DFT results

We ran DFT-r2SCAN on Zr3Pt2 (P4/mbm) and found that its volume is 19.9 Å³ per atom. When BaGa4Se7 (Pc) (geometry optimized at the r²SCAN+rVV10 level) is calculated with DD-RSH-CAM with spin-orbit coupling, the calculated least direct gap is 3.00 eV. Experimentally, it has a band gap of 2.64 eV. We ran DFT-r2SCAN on Hf5Fe3 (P4/mmm) and found that its mean Bader basin volume (Hf) is 17.1 Å³ and its mean Bader basin volume (Fe) is 18.0 Å³. We ran DFT-HSE06 on a lithium dopant on a calcium site (Li_{Ca}) in calcio-olivine (Ca2SiO4) (Wyckoff position 4a (0, 0, 0)) (remark: further charges may be stable) and found that its transition level above valence band (+1/0) is 0.17 eV, its transition level below conduction band (+1/0) is 5.77 eV, its transition level above valence band (0/-1) is 0.93 eV and its transition level below conduction band (0/-1) is 5.02 eV. We ran DFT-r2SCAN on Na2ZrSe3 (C2/m) (calculated at 300 K) and found that its frequency below which heat is carried (50%) is 44 cm-1 and its frequency below which heat is carried (90%) is 109 cm-1. We ran r²SCAN+rVV10 on CrTi2Te6 (P-3m1) and found that its magnetisation is 0.12 T and its spin polarisation at Fermi level is 16 %. We ran DFT-r2SCAN on CuGaGe (F-43m) and found that its density is 6.996 g/cm³, its mean distance to the nearest neighbour is 2.513 Å, its lattice constant a is 5.804 Å and its mean distance from the Cu site to its 8 nearest neighbours is 2.513 Å. When glassy Zr-Al-Si-O (cation ratio Zr:Al:Si = 75:13:12) is calculated with r²SCAN+rVV10 (remark: a learned potential made the glass), the density is 4.928 g/cm³, the Young's modulus is 135.493 GPa, the mean coordination of the cations is 6.000, the mean bond length is 2.061 Å and the formation energy is -3.514 eV/atom. When SrTiGe2O7 (C2) is calculated with DFT-r2SCAN (remark: signs depend on the cell's orientation), the piezoelectric strain coefficient (d14) is 5.6 pC/N, the piezoelectric strain coefficient (d16) is 5.8 pC/N, the piezoelectric strain coefficient (d21) is 1.1 pC/N, the piezoelectric strain coefficient (d22) is -4.3 pC/N, the piezoelectric strain coefficient (d23) is -2.8 pC/N and the piezoelectric strain coefficient (d25) is 0.7 pC/N. We ran DFT-r2SCAN on a pair of Mo_Rh and Rh_Mo antisite defects in Ni3Sn-type MoRh3 (charge: 0) and found that its energy to exchange two nearby atoms is 1.00 eV. We ran DFT-r2SCAN on Sc2Ru2Ga (P4/mbm) and found that its resistivity times mean free path along worst axis is 40.0 ×10⁻¹⁶ Ω m². When Fe2Ga (P4/mmm) is calculated with DFT-r2SCAN, the volume is 12.4 Å³ per atom. We ran DFT-r2SCAN on BiGaCrO6 (P42nm) (calculated at 600 K) and found that its frequency below which heat is carried (50%) is 69 cm-1 and its frequency below which heat is carried (90%) is 198 cm-1. We ran DFT-r2SCAN on LaIr4Zn (P-6m2) and found that its nearest neighbours (Ir–Zn) is 2.61 Å, its nearest neighbours (Ir–Ir) is 2.62 Å and its nearest neighbours (La–Zn) is 3.10 Å. We ran r²SCAN+U on Mn3Cr3Nb2O16 (P1) and found that its effective density of valence states at 300 K is 2e+20 per cm³, its distance to the next valence band of its spin is 0.04 eV and its distance to the valence top of the other spin is 1.33 eV. We ran DFT-r2SCAN on Y3Zn3Al8 (Immm) and found that its states at the Fermi level is 0.31 per eV per atom. When LuMgNO (P4/mmm) (biaxially strained by +3% in the (110) plane) is calculated with DFT-HSE06, the calculated smallest direct gap is 2.093 eV. When ScAlO3 (Pna21) is calculated with DFT-r2SCAN, the net moment is 0.00 μB per atom. We ran DFT-r2SCAN on Ba4ZrTi3O12 (I4mm) (remark: has imaginary modes; without LO-TO splitting) and found that its top optical phonon is 775 cm⁻¹. We ran r²SCAN+rVV10 on CsRbSiSeS2 (C2/m) and found that its energy above hull is 0.0 meV/atom, its cohesive energy is 3.83 eV/atom and its density is 3.39 g/cm³. We ran DFT-r2SCAN on V2CrRu (P4/mmm) and found that its field gradient Vzz (V) is -0.12 ×10²¹ V/m², its field gradient's asymmetry (V) is 0.00, its quadrupole coupling size (V) is 0.147 MHz, its highest NQR line (V) is 0.032 MHz, its field gradient Vzz (Cr) is 1.44 ×10²¹ V/m² and its field gradient's asymmetry (Cr) is 0.00. When Ni3Pd (I4/mmm) (on the lattice of Pt3Pd) is calculated with SCAN, the calculated band gap is 0.00 eV. We ran DFT-r2SCAN on LiCa3RuO6 (R-3c) and found that its energy of formation is -2.52 eV per atom. We ran r²SCAN+rVV10 on P-6m2 MoC(11-20) on Pm-3n W(110) and found that its work of separation is 5.49 J/m², its shortest distance across is 1.98 Å and its contact potential is 0.208 eV. We ran PET-OMat-S (machine-learned potential) on Mg2Cd2HgTe5 (R3m) (biaxially strained by -3.6% in the (0001) plane) and found that its lowest optical phonon at the zone centre (negative if imaginary) is 17.75 cm⁻¹. When SrCaMnGaO5 (C2) is calculated with r²SCAN+U, the volume is 12.8 Å³ per atom. When Y2GeCl8 (C2/m) is calculated with r²SCAN+rVV10, the exfoliation energy is 12.0 meV/Å², the exfoliation energy is 50 meV/atom, the layer ionisation energy is 6.94 eV and the layer electron affinity is 3.63 eV. When Ti2Sn2SSe7 (P3m1) is calculated with rev-vdW-DF2, the density of states within about 0.4 eV of the Fermi level is 0.588 states/eV per atom. When Sb on Se's site in LiGeSe2 (P-1) (site 2i at 0.29 0.78 0.4, in the growth that favours it most) is calculated with r²SCAN with HSE06 band edges (remark: further charges may be stable), the formation energy with Fermi level in mid gap is 1.05 eV. We ran r²SCAN + SOC on holes in the valence band of Pr2Ti2O5S2 (I4/mmm) (remark: The undoped crystal's own electrons and holes change the coefficient by 10 μV/K or more up to 10¹⁸ per cm³ at 900 K, and the second set's often at heavier doping and lower temperature too. Those values hang on the gap, and on giving electrons and holes the same relaxation time. r2SCAN usually makes a gap too narrow. In the DFT code and without spin-orbit coupling, HSE06 gives these bands a gap of 2.05 eV) and found that its Seebeck coefficient at 300 K (doping 1e+18 per cm³) is 483 μV/K, its Seebeck coefficient at 300 K (doping 1e+19 per cm³) is 285 μV/K, its Seebeck coefficient at 300 K (doping 1e+20 per cm³) is 104 μV/K and its Seebeck coefficient at 300 K (doping 1e+21 per cm³) is 39 μV/K. When Ba2TmInSe5 (Cmc21) is calculated with r²SCAN+rVV10, the rms displacement along one axis at 0 K (Ba) is 0.040 Å, the rms displacement along one axis at 0 K (Tm) is 0.036 Å, the rms displacement along one axis at 0 K (In) is 0.042 Å and the rms displacement along one axis at 0 K (Se) is 0.044 Å. We ran DFT-r2SCAN on BaMgSn2 (Pnma) and found that its density is 5.21 g/cm³, its energy above competing phases is 52 meV/atom, its cohesive energy is 3.14 eV/atom and its states at Fermi level is 0.16 per eV per atom.